With r²SCAN, we obtain for Ni3Hf2Sc in P4/mmm a volume of the unit cell of 95.58 Å³ and a number of atoms in the cell of 6.

Calculations on hexagonal LiZnSb in P63mc with r²SCAN yield a volume of the unit cell (6 atoms) of 121.3 Å³.